Crystal & Space group & Method & Elastic constant C33 [GPa] & Elastic constant C44 [GPa] & Elastic constant C66 [GPa] & experimental value \\
\hline
GdFeO3 & Pnma & PBE0 & 310 & 94.3 & 119 & - \\
andradite (Ca$_{3}$Fe$_{2}$Si$_{3}$O$_{12}$) & - & HSE06+D3 & 298 & 85.4 & 85.4 & C44 = 85 GPa (andradite, garnet, single crystal, 298 K, 96 mol% andradite) \\